compound; symmetry; method; volume of the conventional unit cell [Å³]; number of formula units Z
In2STe; Pmn21; PET-MAD-S 1.6 (machine-learned potential); 234.5; 2